DFT results

Formula	Symmetry	Theory	Remark	Result
LaFe2Ga8	Pbam	DFT (r2SCAN)	-	magnetic moment 0.00 μB per formula unit
Na5CuO2S	P4/mmm	r2SCAN+rVV10	-	total spin moment 0.00 μB per formula unit
MoFe4	I4/m	r2SCAN+rVV10	doubtful	magnetic moment 8.97 μB per formula unit
Na2Ba12Ni7O27	P321	DFT (r2SCAN)	the magnetic order is undecided	magnetic moment 4.00 μB per formula unit
Zr2Zn3Al	R-3m	r2SCAN+rVV10	-	total magnetic moment 0.00 μB/formula unit
antimony telluride	Pnma	optB88-vdW	-	total magnetic moment 0.00 μB/formula unit
V3Ge2Sn	P3m1	PBEsol+SOC	doubtful; another spin order may be lower	magnetic moment 1.86 μB/formula unit
Co12Zn4C3	P4/mmm	DFT (r2SCAN)	-	net magnetic moment 6.52 μB per formula unit
Pt2CuAl	P4/mmm	DFT (r2SCAN)	-	net magnetic moment 0.00 μB/formula unit
MoVSe4	P-6m2	mBEEF	-	net magnetic moment 1.00 μB per formula unit
MgGd3O	R-3m	PBEsol+U	-	total magnetic moment 0.00 μB per formula unit
AgCo2InTe6	R-3m	r2SCAN+rVV10	-	magnetic moment 0.00 μB per formula unit